Simulation summary

an In0.1875Al0.375Ga0.4375N/In0.0625Ga0.9375N heterostructure on GaN(0001) was studied in HSE06 + spin-orbit coupling, where its CBO (second layer relative to the first layer) equals -0.084 eV, its theoretical bandgap of the first layer equals 3.201 eV and its theoretical bandgap of the second layer equals 2.962 eV.

AlAs0.375Sb0.625/GaSb on InAs(001) was studied in HSE06 + spin-orbit coupling, where its CBO (second layer relative to the first layer) equals -0.156 eV, its VBO (first layer relative to the second layer) equals -0.591 eV, its theoretical bandgap of the first layer equals 1.357 eV and its theoretical bandgap of the second layer equals 0.610 eV.

Within HSE06 + spin-orbit coupling, an InAs0.6875Sb0.3125/Al0.8125Ga0.1875Sb heterostructure on InAs0.6875Sb0.3125(001) is found to have a CBO (second layer relative to the first layer) of 1.287 eV and a theoretical bandgap of the second layer of 1.315 eV.

Within a dielectric-dependent hybrid + spin-orbit coupling, LaAl0.25Sc0.75O3/PbSnO3 on PbSnO3(001) (remark: this method failed a lab check: barrier for electrons) is found to have a CBO (second layer relative to the first layer) of -2.591 eV.

Within a dielectric-dependent hybrid + spin-orbit coupling, a SrHf0.25Ti0.75O3/Sr0.5Pb0.5TiO3 heterostructure on SrTiO3(001) (remark: this method failed a lab check: barrier for electrons) is found to have a CBO (second layer relative to the first layer) of -0.103 eV.

Within HSE06 + spin-orbit coupling, InAs0.375P0.625/Cd0.6875Mg0.3125Se0.8125Te0.1875 on GaSb(110) (remark: this method failed a lab check: barrier for electrons) is found to have a CBO (second layer relative to the first layer) of 0.501 eV.

an AlAs/AlAs0.6875Sb0.3125 heterostructure on In0.1875Al0.8125As(001) was studied in HSE06 + spin-orbit coupling, where its CBO (second layer relative to the first layer) equals 0.0810 eV, its VBO (first layer relative to the second layer) equals -0.480 eV, its theoretical bandgap of the first layer equals 1.87 eV and its theoretical bandgap of the second layer equals 1.47 eV.

Within a dielectric-dependent hybrid + spin-orbit coupling, a β-Al0.25Ga1.75O3/β-Al1.5In0.5O3 heterostructure on β-Al0.25Ga1.75O3(010) is found to have a CBO (second layer relative to the first layer) of 0.549 eV, a theoretical bandgap of the first layer of 5.310 eV and a theoretical bandgap of the second layer of 6.114 eV.

an In0.5625Al0.4375As0.25P0.75/In0.125Al0.875As0.875P0.125 heterostructure on InP(001) was studied in HSE06 + spin-orbit coupling, where its CBO (second layer relative to the first layer) equals -0.111 eV, its VBO (first layer relative to the second layer) equals -0.109 eV, its theoretical bandgap of the first layer equals 1.840 eV and its theoretical bandgap of the second layer equals 1.620 eV.

Within a dielectric-dependent hybrid + spin-orbit coupling, a PbSnO3/LaGa0.5Y0.5O3 heterostructure on PbSnO3(001) (remark: this method failed a lab check: barrier for electrons) is found to have a CBO (second layer relative to the first layer) of 2.945 eV.

Within HSE06 + spin-orbit coupling, an Al0.3125Ga0.6875As0.0625Sb0.9375/InAs0.875Sb0.125 heterostructure on GaSb(110) is found to have a CBO (second layer relative to the first layer) of -1.084 eV, a VBO (first layer relative to the second layer) of 0.292 eV, a theoretical bandgap of the first layer of 0.939 eV and a theoretical bandgap of the second layer of 0.147 eV.

Within HSE06 + spin-orbit coupling, an In0.4375Ga0.5625As/InAs0.5P0.5 heterostructure on InP(001) is found to have a CBO (second layer relative to the first layer) of 0.065 eV, a VBO (first layer relative to the second layer) of 0.142 eV, a theoretical bandgap of the first layer of 0.627 eV and a theoretical bandgap of the second layer of 0.834 eV.

AlAs0.4375Sb0.5625/In0.5Al0.5As0.875Sb0.125 on InAs0.875Sb0.125(001) was studied in HSE06 + spin-orbit coupling, where its CBO (second layer relative to the first layer) equals -0.501 eV, its VBO (first layer relative to the second layer) equals 0.050 eV, its theoretical bandgap of the first layer equals 1.257 eV and its theoretical bandgap of the second layer equals 0.805 eV.

a Hg0.5625Mg0.4375Se/MgSe0.5Te0.5 heterostructure on GaSb(110) was studied in HSE06 + spin-orbit coupling, where its CBO (second layer relative to the first layer) equals 1.754 eV, its VBO (first layer relative to the second layer) equals 0.053 eV, its theoretical bandgap of the first layer equals 1.113 eV and its theoretical bandgap of the second layer equals 2.919 eV.

an In0.5Al0.1875Ga0.3125As/In0.875Al0.125P heterostructure on InP(001) was studied in HSE06 + spin-orbit coupling, where its CBO (second layer relative to the first layer) equals 0.278 eV, its VBO (first layer relative to the second layer) equals 0.364 eV, its theoretical bandgap of the first layer equals 0.931 eV and its theoretical bandgap of the second layer equals 1.57 eV.

Experimentally, the interface of GaN with Al0.25Ga0.75N has a conduction band offset of 0.36 eV (in size). a GaN/Al0.25Ga0.75N heterostructure on GaN(10−10) was studied in HSE06 + spin-orbit coupling, where its CBO (second layer relative to the first layer) equals 0.243 eV, its theoretical bandgap of the first layer equals 3.222 eV and its theoretical bandgap of the second layer equals 3.620 eV.

Within HSE06 + spin-orbit coupling, In0.3125Ga0.6875As0.125Sb0.875/In0.125Al0.875As0.375Sb0.625 on GaSb(001) is found to have a CBO (second layer relative to the first layer) of 0.539 eV, a VBO (first layer relative to the second layer) of 0.522 eV, a theoretical bandgap of the first layer of 0.333 eV and a theoretical bandgap of the second layer of 1.39 eV.

a Zn0.125Cd0.375Mg0.5Te/In0.8125Al0.1875Sb heterostructure on Cd0.3125Mg0.6875Te(110) was studied in HSE06 + spin-orbit coupling (remark: this method failed a lab check: barrier for electrons), where its CBO (second layer relative to the first layer) equals -0.650 eV.

Within HSE06 + spin-orbit coupling, a GaAs0.9375Sb0.0625/In0.0625Al0.9375As heterostructure on GaAs0.9375Sb0.0625(001) is found to have a CBO (second layer relative to the first layer) of 0.247 eV, a VBO (first layer relative to the second layer) of 0.614 eV, a theoretical bandgap of the first layer of 1.107 eV and a theoretical bandgap of the second layer of 1.968 eV.

Within a dielectric-dependent hybrid + spin-orbit coupling, a Ba0.5Pb0.5Hf0.5Ti0.5O3/BaHf0.5Sn0.5O3 heterostructure on SrZr0.5Hf0.5O3(001) (remark: this method failed a lab check: barrier for electrons) is found to have a CBO (second layer relative to the first layer) of 2.16 eV.

Within HSE06 + spin-orbit coupling, an Al0.9375Ga0.0625Sb/In0.1875Ga0.8125Sb heterostructure on GaSb(001) is found to have a CBO (second layer relative to the first layer) of -0.518 eV, a VBO (first layer relative to the second layer) of -0.481 eV, a theoretical bandgap of the first layer of 1.423 eV and a theoretical bandgap of the second layer of 0.425 eV.

Within a dielectric-dependent hybrid + spin-orbit coupling, a KTaO3/K0.5Na0.5Ta0.25Nb0.75O3 heterostructure on SrTiO3(001) (remark: this method failed a lab check: barrier for electrons) is found to have a CBO (second layer relative to the first layer) of -0.409 eV.

LaLuO3/La0.5Bi0.5Ga0.25Lu0.75O3 on BaZr0.25Hf0.75O3(001) was studied in a dielectric-dependent hybrid + spin-orbit coupling (remark: this method failed a lab check: barrier for electrons), where its CBO (second layer relative to the first layer) equals -2.18 eV.

Within HSE06 + spin-orbit coupling, In0.4375Ga0.5625Sb/In0.875Ga0.125As on GaSb(110) is found to have a CBO (second layer relative to the first layer) of -0.917 eV and a theoretical bandgap of the second layer of 0.177 eV.